Simulation summary

With BEEF-vdW, we obtain for F6 Sr1 W1 (P312) a cell volume V of 142.6 Å³ and a number of formula units Z of 1.

Calculations on Ni2 Si3 Ta1 (P-4m2) with DFT (PBEsol) yield a cell volume (Z = 1) of 84.52 Å³.

With BLYP, we obtain for Ga1 Ti2 Zn3 (Pmm2) a unit cell volume (Z = 1) of 94.73 Å³ and a volume per atom of 15.79 Å³.

With MACE-MPA-0 (machine-learned potential), we obtain for Al1 Ga2 In1 O6 (R3) a unit cell volume (hexagonal axes) of 312.1 Å³, a number of formula units Z of 3 and a volume per atom of 10.40 Å³.

With MACE-MPA-0 (machine-learned potential), we obtain for Fe4 Si2 Tm1 (P4_2/mnm) a volume of the unit cell (14 atoms) of 187.3 Å³.

Calculations on Cr1 Ta2 (P4/nmm) with r2SCAN meta-GGA yield a volume of the unit cell (6 atoms) of 95.35 Å³.

Calculations on Ag4 Cs1 K1 Rb2 Se4 (C2/m) with DFT (PBEsol) yield a conventional cell volume of 695.2 Å³ and a number of formula units Z of 2.

With r2SCAN meta-GGA, we obtain for Al3 Cu1 Nb2 (R-3m) a unit-cell volume (hexagonal axes, 18 atoms) of 271.3 Å³.

Calculations on La3InC (Pm-3m) with PET-OMat-S (machine-learned potential) yield a cell volume V (5 atoms) of 144.0 Å³.

With DFT-LDA, we obtain for Na2 S2 Zn1 (P2_1/c) a volume of the conventional unit cell of 399.9 Å³, a number of formula units Z of 4 and a volume per atom of 19.99 Å³.

Calculations on Cl2 H2 K1 V1 (P4/mmm) with DFT (PBEsol) yield a volume of the conventional unit cell (Z = 1) of 105.6 Å³ and a volume per atom of 17.60 Å³.

Calculations on O8 S2 Sn1 Zn1 (R-3) with r2SCAN meta-GGA yield a cell volume V (hexagonal axes, Z = 3) of 424.1 Å³.

Calculations on Pt1 Se4 Sn1 Te4 Zr2 (Cm) with rVV10 yield a volume of the unit cell (24 atoms) of 685.1 Å³ and a volume per atom of 28.54 Å³.

With r2SCAN meta-GGA, we obtain for K2SnH6 (Fm-3m) a volume of the conventional unit cell of 554.8 Å³ and a number of atoms in the cell of 36.

Calculations on Fe1 Rh3 (P6_3/mmc) with r2SCAN meta-GGA yield a cell volume of 107.7 Å³ and a number of formula units Z of 2.

Calculations on Al3 Bi1 O6 (P-3) with r2SCAN+D4 yield a volume of the unit cell (Z = 2) of 227.8 Å³ and a volume per atom of 11.39 Å³.

With HSE06 hybrid DFT, we obtain for YIr2O6 (P-31m) a unit cell volume (9 atoms) of 111.2 Å³.

Calculations on TiTaNbN3 (P3m1) with PET-OMAD-S (machine-learned potential) yield a volume of the unit cell (6 atoms) of 60.63 Å³ and a volume per atom of 10.10 Å³.

With PET-OMAD-S (machine-learned potential), we obtain for CdGeN2 (R3m) a unit cell volume (hexagonal axes, Z = 3) of 161.0 Å³ and a volume per atom of 13.41 Å³.

Calculations on Au1 Ir3 (R-3m) with OFR2 yield a conventional cell volume (hexagonal axes) of 178.1 Å³ and a number of atoms in the cell of 12.

Calculations on Mg6 Ni1 Pd4 Pt1 (I4/mmm) with r2SCAN meta-GGA yield a unit cell volume (Z = 2) of 367.9 Å³.

With r2SCAN meta-GGA, we obtain for Ho2ZnSb4 (P-4m2) a unit-cell volume (7 atoms) of 182.3 Å³ and a volume per atom of 26.04 Å³.

Calculations on Cs1 Hg4 Na6 (P-6m2) with r2SCAN meta-GGA yield a unit cell volume (11 atoms) of 350.0 Å³ and a volume per atom of 31.82 Å³.

Calculations on MnCu2P2 (P-4m2) with DFT (PBE) yield a unit-cell volume (5 atoms) of 75.35 Å³.

Calculations on Al4 Pb1 (P-3m1) with r2SCAN-L yield a conventional cell volume (Z = 1) of 99.89 Å³.

Calculations on Au1 In1 Sn2 (P-6m2) with r2SCAN meta-GGA yield a conventional cell volume of 207.7 Å³, a number of formula units Z of 2 and a volume per atom of 25.96 Å³.

With r2SCAN meta-GGA, we obtain for Ba5 Bi2 Cl2 O9 (R32) a conventional cell volume (hexagonal axes) of 1197 Å³ and a number of atoms in the cell of 54.

With HSE06 hybrid DFT, we obtain for ordered In0.2Ga0.8As0.8Sb0.2 (Cm) a cell volume V of 502.7 Å³ and a number of atoms in the cell of 20.

With r2SCAN meta-GGA, we obtain for Ca1 O6 Pt1 Rh2 (Cmmm) a unit cell volume (Z = 2) of 231.4 Å³.

Calculations on N3 Ta2 (P-4m2) with r2SCAN+rVV10 yield a unit cell volume (Z = 1) of 50.75 Å³.

With r2SCAN meta-GGA, we obtain for Al1 Na1 S4 Si1 (I-4) a unit cell volume of 328.7 Å³ and a number of formula units Z of 2.

Calculations on Ta5Pd (P-1) with r2SCAN+SOC yield a cell volume V (6 atoms) of 104.8 Å³.